Calculated properties

InAlAs2 in R3m, Sn on In's site, in the growth that favours it most by r2SCAN+rVV10 with HSE06 band edges → formation energy with Fermi level at valence band top (charge +1) -0.59 eV, formation energy with Fermi level at valence band top (charge 0) 0.78 eV, formation energy with Fermi level at valence band top (charge -1) 2.57 eV
Hg2MgTe4Zn in I-4 by r2SCAN+rVV10 → formation energy -0.46 eV per atom
Cl8CsK2Ru in P2/m by r2SCAN+rVV10 → electrons per atom (filled shells, Cs 5p) 6.0, band centre from the Fermi level (filled shells, Cs 5p) -6.98 eV, electrons per atom (filled shells, K 3p) 6.0, band centre from the Fermi level (filled shells, K 3p) -12.27 eV, electrons per atom (filled shells, Ru 4d) 6.3, band centre from the Fermi level (filled shells, Ru 4d) -3.44 eV
BrMoS(100) in F-43m by r2SCAN → surface energy 0.34 J/m²
C4CoY3 in P-1 by r2SCAN → field gradient Vzz (Co) -4.01 ×10²¹ V/m², field gradient's asymmetry (Co) 0.54, quadrupole coupling size (Co) 40.7 MHz, highest NQR line (Co) 8.46 MHz
largely disordered CdHf on amorphous HfO2 with 7 O/nm² between them by r2SCAN (remark: a learned potential made the glass; this method failed its lab check) → effective work function 3.681 eV
ThRh4B4 in P42/nmc, Gd substituting for Th, 1 in 4 by HSEsol → density of states within about 0.4 eV of the Fermi level 0.304 states/eV per atom, spin polarisation near the Fermi level -0.36 %, net spin moment of the cell 7.072 μB, largest spin moment on one atom 7.064 μB
AuLa2Sn3 in Fmmm by r2SCAN → electrons per atom (filled shells, La 5d) 2.2, band centre from the Fermi level (filled shells, La 5d) -2.09 eV, electrons per atom (filled shells, La 4f) 0.1, band centre from the Fermi level (filled shells, La 4f) -1.67 eV, electrons per atom (filled shells, Au 5d) 9.6, band centre from the Fermi level (filled shells, Au 5d) -5.16 eV
AuCaSi2Zn in I-4m2 by r2SCAN → permittivity at 633 nm (ε1) 3.7, permittivity at 633 nm (ε2) 16
CTAS (Ca3Al3TaSi2O14) in P321, hydrogen interstitial (H_i) by derived from the study of a defect (r2SCAN, against HSE06's band edges), and from the study of self-trapping (r2SCAN, with the carrier's self-interaction removed) → cost of replacing a hole by a proton -1.26 eV
Ba3PbS6U in R-3c by HSE06 → calculated least direct gap 2.57 eV
lithium zinc germanate (Li2ZnGeO4) in Pmn2_1, at T = 600 K by r2SCAN → frequency below which heat is carried in 100 nm grains (50%) 88 cm-1, frequency below which heat is carried in 100 nm grains (90%) 241 cm-1